Calculated properties

Calculations on ZrMn₂O₆ in #12 with r²SCAN+U (remark: has imaginary modes) yield a largest imaginary phonon frequency of -135 cm⁻¹ and a frequency of the highest phonon mode of 797 cm⁻¹.
With DFT (r2SCAN), we obtain for Au₅Cu₂La₄ in #10 (remark: metallic, and in good metals electrons carry most of the heat) a ratio of bulk modulus to shear modulus of 4.71, a compressional wave velocity of 3.04 km/s, a transverse wave speed cT of 1.24 km/s, a vm of 1.40 km/s, a TD of 144 K and a κ_min of 0.37 W/mK.